Simulation summary

When SrSbO2Te (Cmcm) is calculated with r²SCAN, the computed least direct gap slope with log volume is 1.23 eV, the log moment slope with log volume is 1.46 and the hydrostatic bulk modulus is 41.9 GPa.

When MgTaRu2 (P4/mmm) is calculated with HSE, the bulk modulus is 185 GPa.

When CrCu2Rb2Te4 (C2/m) is calculated with HSE, the computed band gap is 0.0 eV.

We ran r2SCAN+rVV10 on a film of Lu2Si2O7(110) on Si(111) and found that its shortest distance across is 1.79 Å.

When Ni2ZnSb (Fm-3m) is calculated with optB88-vdW, the bulk modulus is 124 GPa.

We ran HSE on Al3PtSr (Fmm2) and found that its bulk modulus is 79 GPa.

We ran MACE-MPA-0 (machine-learned potential) on Ni2Pt3Ir2 (R3m) and found that its shear modulus (Hill average) is 101.1 GPa, its Young's modulus (Hill average) is 269.6 GPa, its elastic constant C11 is 455.8 GPa, its elastic constant C12 is 209.8 GPa, its elastic constant C13 is 175.7 GPa and its elastic constant C33 is 395.1 GPa.

When Li4MnCl6F (I-4m2) is calculated with r2SCAN + spin-orbit coupling, the magnetic anisotropy constant is 0.23 MJ/m³, the magnetic anisotropy energy is 0.38 meV per magnetic atom and the spin magnetisation is 0.18 T.

When CuPt7Pd2Sb2 (Cmmm) is calculated with r²SCAN, the nearest neighbours (Pd–Pt) is 2.69 Å, the nearest neighbours (Pt–Cu) is 2.73 Å, the nearest neighbours (Pt–Pt) is 2.73 Å and the nearest neighbours (Pt–Sb) is 2.73 Å.

When ordered Al0.3In0.1Ga0.6P (P1) is calculated with GGA-PBEsol (remark: doubtful), the mean electron mass is 0.36 electron masses.

We ran r²SCAN on V4Zn4Cs2O15 (C2/c) and found that its distance to the next valence band is 0.00 eV.

We ran r²SCAN on Cs2Te3 (Cmc21) (uniaxial strain ε = +2% along [100]) and found that its longest distance from Cs to its first shell of neighbours is 4.132 Å and its mean transverse strain is -0.544 %.